According to r2SCAN+U, UO₂Cl₂ (C2/m, no. 12) has an energy above the lowest-energy combination of other phases of 30 meV atom⁻¹.

At the DFT-PBE level, LuY₃O₆ (R3̄, no. 148) shows a crystallographic density Dx of 5.97 g/cm3, an energy above the lowest-energy combination of other phases of 15 meV atom⁻¹ and a cohesive energy of the solid of 7.10 eV per atom.